Calculated properties

orthorhombic FeNi₄Pt (space group Cmmm, No. 65) was studied in DFT-r2SCAN, where its interband part of Im ε(ω) at a photon energy of 0.5 eV equals 70, its interband part of Im ε(ω) at a photon energy of 0.75 eV equals 46, its interband part of Im ε(ω) at a photon energy of 1 eV equals 41, its interband part of Im ε(ω) at a photon energy of 1.25 eV equals 39, its interband part of Im ε(ω) at a photon energy of 1.5 eV equals 35 and its interband part of Im ε(ω) at a photon energy of 2 eV equals 28.